Ir₂BaH₇ (space group Cmmm, orthorhombic) by PBEsol => unit cell volume 186.8 Å³, number of formula units Z 2
PbSb₂Te₄ (space group R3̄m, rhombohedral) by LDA => unit cell volume (hexagonal axes) 670.8 Å³, number of formula units Z 3
AuLa (space group R3̄m, rhombohedral) by PBEsol => unit cell volume (hexagonal axes, 6 atoms) 171.3 Å³, volume per atom 28.55 Å³
Ca₂RbCsAs₂ (space group P4mm, tetragonal) by PET-OMat-S (machine-learned potential) => unit cell volume 221.7 Å³, number of formula units Z 1
rock-salt lithium bromide (space group Fm3̄m, cubic) by PBEsol => unit cell volume (Z = 4) 158.3 Å³
PdCo₃Fe₄ (space group Cmmm, orthorhombic) by PBE => unit cell volume 194.0 Å³, number of atoms in the cell 16, volume per atom 12.13 Å³
LiAl₂(OH)₆Cl layered double hydroxide by r2SCAN+rVV10 => unit cell volume (32 atoms) 317.1 Å³
ZrK₂Ge₂O₇ (space group C2/c, monoclinic) by r2SCAN => unit cell volume 695.0 Å³, number of formula units Z 4
C₅H₇N₃O₂S (space group P2₁/c, monoclinic) by r2SCAN+rVV10 => unit cell volume (72 atoms) 715.0 Å³
wurtzite-derived magnesium germanium nitride by HSE06 => unit cell volume 187.2 Å³, number of atoms in the cell 16
Ga₂PSb (space group P4̄m2, tetragonal) by PBEsol => unit cell volume (4 atoms) 96.19 Å³
Be₂Cd₂S₃Se (space group R3m, rhombohedral) by PET-OMat-S+D3(BJ) (machine-learned potential) => unit cell volume (hexagonal axes, 24 atoms) 478.4 Å³
Si₄C (space group R3̄m, rhombohedral) by PBEsol => unit cell volume (hexagonal axes, Z = 6) 471.1 Å³
Y2Ni4SnSi3 (space group Amm2) by PBEsol => unit cell volume 313.4 Å³, number of atoms in the cell 20
MgDyRbTe₃ (space group Cmcm, orthorhombic) by r2SCAN+rVV10 => unit cell volume (Z = 4) 842.6 Å³, volume per atom 35.11 Å³
Pt₂Zr (space group Immm, orthorhombic) by SOGGA => unit cell volume (Z = 2) 101.4 Å³, volume per atom 16.90 Å³